Calculated properties

compound & symmetry & method & remark & result & observed \\
\hline
VMnFe4 & No. 13 & r2SCAN & - & E_above_hull 119 meV per atom; cohesive energy (E_coh) 4.40 eV per atom; Fermi-level density of states 0.64 per eV per atom; unrenormalised electronic heat capacity coefficient 9.00 mJ/(mol K²); mass per unit volume 7.44 g cm⁻³ & - \\
Ca2YAgAu2In3 & No. 38 & r2SCAN & - & E_above_hull 8 meV per atom; cohesive energy (E_coh) 3.49 eV per atom; Fermi-level density of states 0.62 per eV per atom; unrenormalised electronic heat capacity coefficient 13.14 mJ/(mol K²); mass per unit volume 8.03 g cm⁻³; formation energy with SOC -0.703 eV per atom & - \\
HfTi3P2 & I4mm & r2SCAN & - & E_above_hull 30 meV per atom; cohesive energy (E_coh) 5.69 eV per atom; Fermi-level density of states 0.47 per eV per atom; unrenormalised electronic heat capacity coefficient 6.60 mJ/(mol K²); mass per unit volume 6.91 g cm⁻³; formation energy with SOC -1.160 eV per atom & - \\
PtNi & R-3m & PBEsol+DMFT & - & electronic specific-heat coefficient γ 24.30 mJ/(mol K²) & Pt0.5Ni0.5 (alloy, disordered fcc, Fm-3m): Sommerfeld coefficient 12.81 mJ/(mol K²) (polycrystal, disordered, low-temperature specific heat) \\
LuUCu4Si4 & No. 123 & r2SCAN & - & E_above_hull 0.0 meV per atom; cohesive energy (E_coh) 4.91 eV per atom; Fermi-level density of states 0.31 per eV per atom; unrenormalised electronic heat capacity coefficient 7.4 mJ/(mol K²); mass per unit volume 8.39 g cm⁻³; formation energy with SOC -0.506 eV per atom & - \\
a-SiO2-Na2O (32.5 mol% Na2O, balance SiO2) & - & r2SCAN+rVV10 & a learned potential made the glass & vibrational contribution to the entropy at 300 K 2.25 k_B per atom; zero-point energy (ZPE) 84.6 meV per atom & - \\
Li2TiOsO6 & No. 146 & r2SCAN & - & E_above_hull 37 meV per atom; cohesive energy (E_coh) 5.43 eV per atom; Fermi-level density of states 0.29 per eV per atom; unrenormalised electronic heat capacity coefficient 6.7 mJ/(mol K²); mass per unit volume 5.90 g cm⁻³; formation energy with SOC -2.133 eV per atom & - \\
Mg2FeSbO6 & No. 146 & r2SCAN+U & - & S_vib at 50 K 4 J/(mol K); S_vib at 100 K 25 J/(mol K); S_vib at 200 K 90 J/(mol K); S_vib at 298 K 155 J/(mol K); S_vib at 600 K 302 J/(mol K); S_vib at 1000 K 423 J/(mol K) & - \\
Ti2NiAl3 & P63/mmc & r2SCAN & - & E_above_hull 0.0 meV per atom; cohesive energy (E_coh) 4.68 eV per atom; Fermi-level density of states 0.55 per eV per atom; unrenormalised electronic heat capacity coefficient 7.80 mJ/(mol K²); mass per unit volume 4.40 g cm⁻³ & - \\
CaLaCo2Ge4 & Amm2 & r2SCAN & - & E_above_hull 34 meV per atom; cohesive energy (E_coh) 4.40 eV per atom; Fermi-level density of states 0.55 per eV per atom; unrenormalised electronic heat capacity coefficient 10.32 mJ/(mol K²); mass per unit volume 6.49 g cm⁻³ & - \\
Gd2Y3S6 & C2/m & r2SCAN & - & E_above_hull 0.0 meV per atom; cohesive energy (E_coh) 5.82 eV per atom; Fermi-level density of states 0.35 per eV per atom; unrenormalised electronic heat capacity coefficient 9.0 mJ/(mol K²); mass per unit volume 5.03 g cm⁻³ & - \\
rubidium neodymium tetraphosphate (RbNdP4O12) & No. 15 & r2SCAN & - & heat capacity at constant volume (50 K) 61 J/(mol K); heat capacity at constant volume (100 K) 133 J/(mol K); heat capacity at constant volume (200 K) 229 J/(mol K); heat capacity at constant volume (298 K) 290 J/(mol K); heat capacity at constant volume (600 K) 383 J/(mol K); heat capacity at constant volume (1000 K) 421 J/(mol K) & - \\
SmRu3B2 & P6/mmm & r2SCAN & - & E_above_hull 22 meV per atom; Fermi-level density of states 0.60 per eV per atom; unrenormalised electronic heat capacity coefficient 8.40 mJ/(mol K²); mass per unit volume 9.93 g cm⁻³ & - \\
Ba12Cl5F19 & No. 189 & r2SCAN & - & heat capacity at constant volume (50 K) 274 J/(mol K); heat capacity at constant volume (100 K) 565 J/(mol K); heat capacity at constant volume (200 K) 781 J/(mol K); heat capacity at constant volume (298 K) 842 J/(mol K); heat capacity at constant volume (600 K) 882 J/(mol K); heat capacity at constant volume (1000 K) 893 J/(mol K) & - \\
CaZn2N2 & No. 164 & r2SCAN & - & S_vib at 50 K 6.0 J/(mol K); S_vib at 100 K 27.0 J/(mol K); S_vib at 200 K 74.0 J/(mol K); S_vib at 298 K 112.0 J/(mol K); S_vib at 600 K 191.0 J/(mol K); S_vib at 1000 K 252.5 J/(mol K) & - \\
CoPt4Zn & No. 123 & r2SCAN & - & E_above_hull 17 meV per atom; cohesive energy (E_coh) 5.11 eV per atom; Fermi-level density of states 0.59 per eV per atom; unrenormalised electronic heat capacity coefficient 8.40 mJ/(mol K²); mass per unit volume 17.56 g cm⁻³; formation energy with SOC -0.262 eV per atom & - \\
ZnGa8Al5 & No. 82 & r2SCAN & - & E_above_hull 125 meV per atom; cohesive energy (E_coh) 2.89 eV per atom; Fermi-level density of states 0.35 per eV per atom; unrenormalised electronic heat capacity coefficient 11.5 mJ/(mol K²); mass per unit volume 4.94 g cm⁻³ & - \\
ZrNiAu & No. 107 & r2SCAN, harmonic & - & ω_upper/ω_lower of the lowest phonon gap (r2SCAN, 1 if none) 1.05; vibrational zero-point energy at the r²SCAN level 24.7 meV per atom; S_vib(298 K, r2SCAN) 116.1 J/(mol K) & - \\
ScSn2NbO6 & No. 38 & PBEsol & - & frequency of the lowest Γ-point optical mode (negative values denote imaginary frequencies) 64.65 cm-1; average high-frequency dielectric constant 6.284; directionally averaged linear coefficient of thermal expansion (CTE) at 300 K 4.683 ppm/°C; mode-averaged Grüneisen parameter at T = 300 K 0.551; C_p(300 K) 203.6 J/(mol K); entropy (298.15 K) 241.1 J/(mol K) & - \\
Rb5LiNiSi2O8 & No. 15 & r2SCAN+U & - & S_vib at 50 K 70 J/(mol K); S_vib at 100 K 173 J/(mol K); S_vib at 200 K 332 J/(mol K); S_vib at 298 K 452 J/(mol K); S_vib at 600 K 704 J/(mol K); S_vib at 1000 K 908 J/(mol K) & - \\
Nb3Te5 & P1 & r2SCAN+rVV10 & - & E_above_hull 45 meV per atom; cohesive energy (E_coh) 4.61 eV per atom; Fermi-level density of states 0.31 per eV per atom; unrenormalised electronic heat capacity coefficient 5.92 mJ/(mol K²); mass per unit volume 7.40 g cm⁻³; formation energy with SOC -0.502 eV per atom & - \\
Nb3W2B6 & No. 65 & r2SCAN & - & E_above_hull 4 meV per atom; cohesive energy (E_coh) 7.25 eV per atom; Fermi-level density of states 0.34 per eV per atom; unrenormalised electronic heat capacity coefficient 8.9 mJ/(mol K²); mass per unit volume 10.34 g cm⁻³; formation energy with SOC -0.659 eV per atom & - \\
Sr2RhZn3 & No. 25 & r2SCAN & - & E_above_hull 38 meV per atom; cohesive energy (E_coh) 2.55 eV per atom; Fermi-level density of states 0.44 per eV per atom; unrenormalised electronic heat capacity coefficient 6.18 mJ/(mol K²); mass per unit volume 5.44 g cm⁻³ & - \\
Sc2TaCo9 & No. 166 & r2SCAN & - & E_above_hull 87 meV per atom; cohesive energy (E_coh) 4.96 eV per atom; Fermi-level density of states 1.10 per eV per atom; unrenormalised electronic heat capacity coefficient 31.2 mJ/(mol K²); mass per unit volume 8.62 g cm⁻³; formation energy with SOC -0.086 eV per atom & - \\